Task: estimate the rev-vdW-DF2 result for F6NS2Sb (No. 12).
Answer: volume of the unit cell 338.2 Å³ and number of atoms in the cell 20

Task: estimate the r²SCAN+rVV10 result for ZrMo2O8 (C2/c).
Answer: volume of the unit cell (44 atoms) 566.7 Å³ and volume per atom 12.88 Å³

Task: estimate the r²SCAN+rVV10 result for Sc5SiTe5 (No. 12).
Answer: volume of the unit cell (22 atoms) 575.3 Å³

Q: What does DFT (r2SCAN) give for Na3Ga4Nb3N10 (P3m1)?
A: The volume of the unit cell is 234.8 Å³, the number of atoms in the cell is 20 and the volume per atom is 11.74 Å³.

Q: What does DFT-PBEsol give for BaSrZr2S6 (P-6m2)?
A: The volume of the unit cell is 239.8 Å³ and the number of formula units Z is 1.

Q: What does MEAM (force field) give for NiTi3 (No. 194)?
A: The volume of the unit cell (8 atoms) is 122.8 Å³ and the volume per atom is 15.34 Å³.

Task: estimate the r²SCAN+D3(BJ) result for F2O3Sr2Ti (No. 129).
Answer: volume of the unit cell 221.4 Å³ and number of atoms in the cell 16

Task: estimate the EAM (force field) result for AgAuZr4 (No. 123) (remark: doubtful: it relaxed to a cell whose proportions differ from the given one's by over 8%).
Answer: volume of the unit cell (6 atoms) 131.1 Å³

Task: estimate the r²SCAN+rVV10 result for AuCo2Fe2Ti (No. 44) (remark: doubtful).
Answer: volume of the unit cell (Z = 2) 154.8 Å³ and volume per atom 12.90 Å³

Task: estimate the DFT-PBEsol result for β-AuTi3 (No. 223).
Answer: volume of the unit cell 128.1 Å³, number of atoms in the cell 8 and volume per atom 16.02 Å³

Q: What does DFT (r2SCAN) give for Au6Zn7 (No. 166)?
A: The volume of the unit cell (hexagonal axes) is 608.8 Å³, the number of atoms in the cell is 39 and the volume per atom is 15.61 Å³.

Task: estimate the DFT (r2SCAN) result for TmAg4Zn (R3m).
Answer: volume of the unit cell (hexagonal axes, Z = 3) 329.2 Å³

Q: What does MACE-MPA-0 (machine-learned potential) give for HfO4Sn (No. 115)?
A: The volume of the unit cell is 69.03 Å³, the number of atoms in the cell is 6 and the volume per atom is 11.51 Å³.

Task: estimate the DFT-PBE result for BiMg2N4Ta (No. 119).
Answer: volume of the unit cell 202.1 Å³, number of formula units Z 2 and volume per atom 12.63 Å³

Q: What does DFT (r2SCAN) give for Na7Bi3Nb4O21 (R3)?
A: The volume of the unit cell (hexagonal axes) is 2835 Å³ and the number of atoms in the cell is 210.

Task: estimate the PET-MAD-S 1.6 (machine-learned potential) result for Li2S2ScSe2Tl (No. 1).
Answer: volume of the unit cell (8 atoms) 200.3 Å³